First-principles data

Compound, Functional, Remark, Result
"Ge0.5625Si0.4375/Ge0.25Si0.75 interface, strained to Ge0.25Si0.75 (110)", HSE06 + SOC, -, conduction band discontinuity ΔE_c (positive if higher in the second layer) -0.109 eV; valence band discontinuity ΔE_v (positive if higher in the first layer) 0.329 eV; theoretical E_g(first layer) 0.815 eV; theoretical E_g(second layer) 1.035 eV
"Ge/AlP0.125As0.875 interface, strained to GaAs (110)", HSE06 + SOC, this method failed a lab check: barrier for electrons, conduction band discontinuity ΔE_c (positive if higher in the second layer) -0.0342 eV
"KTaO3/CaSnO3 interface, strained to SrTiO3 (001)", a dielectric-dependent hybrid + SOC, this method failed a lab check: barrier for electrons, conduction band discontinuity ΔE_c (positive if higher in the second layer) 0.809 eV
"β-Ga2O3/β-In0.25Al0.75GaO3 interface, strained to β-Al0.5Ga1.5O3 (001)", a dielectric-dependent hybrid + SOC, -, conduction band discontinuity ΔE_c (positive if higher in the second layer) 0.415 eV; theoretical E_g(first layer) 5.15 eV; theoretical E_g(second layer) 5.58 eV
"BaTiO3/Sr0.5Pb0.5Sn0.75Ti0.25O3 interface, strained to Sr0.5Pb0.5Sn0.75Ti0.25O3 (001)", a dielectric-dependent hybrid + SOC, this method failed a lab check: barrier for electrons, conduction band discontinuity ΔE_c (positive if higher in the second layer) 1.200 eV
"In0.75Al0.25P0.75Sb0.25/Al0.4375In0.5625As interface, strained to InP (001)", HSE06 + SOC, -, conduction band discontinuity ΔE_c (positive if higher in the second layer) -0.100 eV; valence band discontinuity ΔE_v (positive if higher in the first layer) 0.195 eV; theoretical E_g(first layer) 1.20 eV; theoretical E_g(second layer) 1.29 eV
In0.625Al0.1875Ga0.1875Sb/InSb on InSb(001), HSE06 + SOC, -, conduction band discontinuity ΔE_c (positive if higher in the second layer) -0.117 eV; valence band discontinuity ΔE_v (positive if higher in the first layer) -0.008 eV; theoretical E_g(first layer) 0.202 eV; theoretical E_g(second layer) 0.077 eV
"In0.375Ga0.625As0.9375Sb0.0625/Ga0.5625Al0.4375As interface, strained to GaAs (001)", HSE06 + SOC, -, conduction band discontinuity ΔE_c (positive if higher in the second layer) 0.700 eV; valence band discontinuity ΔE_v (positive if higher in the first layer) 0.516 eV; theoretical E_g(first layer) 0.699 eV; theoretical E_g(second layer) 1.92 eV
"GaP0.125As0.875/Ga0.5625Al0.4375As interface, strained to GaAs (001)", HSE06 + SOC, -, conduction band discontinuity ΔE_c (positive if higher in the second layer) 0.294 eV; valence band discontinuity ΔE_v (positive if higher in the first layer) 0.220 eV; theoretical E_g(first layer) 1.401 eV; theoretical E_g(second layer) 1.916 eV
"AlSb0.5625As0.4375/GaSb0.5625As0.4375 interface, strained to InP (001)", HSE06 + SOC, -, conduction band discontinuity ΔE_c (positive if higher in the second layer) -0.333 eV; valence band discontinuity ΔE_v (positive if higher in the first layer) -0.454 eV; theoretical E_g(first layer) 1.480 eV; theoretical E_g(second layer) 0.693 eV
"InAs/GaSb0.5As0.5 interface, strained to InP (001)", HSE06 + SOC, -, conduction band discontinuity ΔE_c (positive if higher in the second layer) 0.640 eV; valence band discontinuity ΔE_v (positive if higher in the first layer) -0.217 eV; theoretical E_g(first layer) 0.319 eV; theoretical E_g(second layer) 0.741 eV
"Ge0.5Si0.5/Ge0.84375Si0.15625 interface, strained to Ge0.5Si0.5 (110)", HSE06 + SOC, -, conduction band discontinuity ΔE_c (positive if higher in the second layer) 0.136 eV; valence band discontinuity ΔE_v (positive if higher in the first layer) -0.369 eV; theoretical E_g(first layer) 0.991 eV; theoretical E_g(second layer) 0.759 eV
"Al0.6875In0.3125P/AlP0.4375As0.5625 interface, strained to GaAs (001)", HSE06 + SOC, -, conduction band discontinuity ΔE_c (positive if higher in the second layer) -0.071 eV; valence band discontinuity ΔE_v (positive if higher in the first layer) -0.102 eV; theoretical E_g(first layer) 2.087 eV; theoretical E_g(second layer) 1.914 eV
Zn0.8125Mg0.1875Se/CdS0.4375Se0.5625 on InP(001), HSE06 + SOC, -, conduction band discontinuity ΔE_c (positive if higher in the second layer) -0.768 eV; valence band discontinuity ΔE_v (positive if higher in the first layer) 0.104 eV; theoretical E_g(first layer) 2.27 eV; theoretical E_g(second layer) 1.60 eV
"Ga0.125Al0.875As/Al0.875Ga0.125As0.875P0.125 interface, strained to GaAs (001)", HSE06 + SOC, -, conduction band discontinuity ΔE_c (positive if higher in the second layer) -0.048 eV; valence band discontinuity ΔE_v (positive if higher in the first layer) 0.047 eV; theoretical E_g(first layer) 1.965 eV; theoretical E_g(second layer) 1.964 eV
"Cd0.6875Zn0.3125Se/Hg0.4375Zn0.25Mg0.3125S0.3125Se0.6875 interface, strained to InP (001)", HSE06 + SOC, -, conduction band discontinuity ΔE_c (positive if higher in the second layer) -0.230 eV; valence band discontinuity ΔE_v (positive if higher in the first layer) 0.143 eV; theoretical E_g(first layer) 1.56 eV; theoretical E_g(second layer) 1.47 eV
"In0.5625Ga0.4375As0.5625P0.4375/In0.6875Ga0.3125As0.8125P0.1875 interface, strained to InP (001)", HSE06 + SOC, -, conduction band discontinuity ΔE_c (positive if higher in the second layer) -0.203 eV; valence band discontinuity ΔE_v (positive if higher in the first layer) -0.078 eV; theoretical E_g(first layer) 0.942 eV; theoretical E_g(second layer) 0.660 eV
"GaAs/In0.125Al0.875As0.6875P0.3125 interface, strained to GaAs (001)", HSE06 + SOC, -, conduction band discontinuity ΔE_c (positive if higher in the second layer) 0.066 eV; valence band discontinuity ΔE_v (positive if higher in the first layer) 0.617 eV; theoretical E_g(first layer) 1.304 eV; theoretical E_g(second layer) 1.988 eV
BiAl0.25Lu0.75O3/PbHfO3 on BaSnO3(001), a dielectric-dependent hybrid + SOC, this method failed a lab check: barrier for electrons, conduction band discontinuity ΔE_c (positive if higher in the second layer) 0.094 eV
"Hg0.5625Cd0.3125Mg0.125Te/CdTe0.8125Se0.1875 interface, strained to CdTe (001)", HSE06 + SOC, -, conduction band discontinuity ΔE_c (positive if higher in the second layer) 0.394 eV; valence band discontinuity ΔE_v (positive if higher in the first layer) 0.228 eV; theoretical E_g(first layer) 0.506 eV; theoretical E_g(second layer) 1.128 eV
"Ge/Ge0.8125Si0.1875 interface, strained to Si0.25Ge0.75 (001)", HSE06 + SOC, -, conduction band discontinuity ΔE_c (positive if higher in the second layer) 0.035 eV; valence band discontinuity ΔE_v (positive if higher in the first layer) 0.194 eV; theoretical E_g(first layer) 0.704 eV; theoretical E_g(second layer) 0.932 eV
"In0.875Al0.125P0.9375Sb0.0625/In0.25Al0.75P0.5Sb0.5 interface, strained to InP (110)", HSE06 + SOC, -, conduction band discontinuity ΔE_c (positive if higher in the second layer) 0.403 eV; theoretical E_g(first layer) 1.29 eV
"Cd0.4375Hg0.5625S/Cd0.875Zn0.125S interface, strained to InP (001)", HSE06 + SOC, -, conduction band discontinuity ΔE_c (positive if higher in the second layer) 0.744 eV; valence band discontinuity ΔE_v (positive if higher in the first layer) 0.333 eV; theoretical E_g(first layer) 1.04 eV; theoretical E_g(second layer) 2.12 eV
"Al0.25Ga0.75As0.5625P0.1875Sb0.25/Ge interface, strained to Ge (110)", HSE06 + SOC, this method failed a lab check: barrier for electrons, conduction band discontinuity ΔE_c (positive if higher in the second layer) -0.244 eV